First-principles data

Within r2SCAN+U, Zn2VPO6 (R3) (remark: the magnetic order is undecided) is found to have a net moment of 2.0 μB/formula unit.
Within r2SCAN+U, Ra2FeRuO6 (P-6m2) is found to have a net moment of 0.00 μB/formula unit.
Within PBE+U, GdPbPd (P6₃/mmc) (remark: another spin order may be lower) is found to have a net moment of 7.21 μB/formula unit.
Mo₂SSe₇V₂ (P3m1) was studied in HISS (remark: another spin order may be lower), where its net moment equals 2.01 μB/formula unit.